DFT results

Ni2Si (space group P-62m)
functional: r²SCAN
total spin moment per formula unit: 0.00 μB